Calculated properties

formula; symmetry; system; theory; cubic forces at classical thermal displacements percent of harmonic; four phonon percent of heat carrying phonons scattering; tunnelling percent of conductivity
GeSi2As4; I-42m; 300 K; r²SCAN; 15; 6; 0.00
AgMnInTe3 (silver manganese indium telluride); Cm; 300 K; r2SCAN+rVV10; 25; 32; 3
HgBeTe2 (mercury beryllium telluride); Pmc2_1; 300 K; r2SCAN+rVV10; 22; 22; 3
BiMnO(PO4); P21/c; at 300 K; r2SCAN+U; 13; 13; 23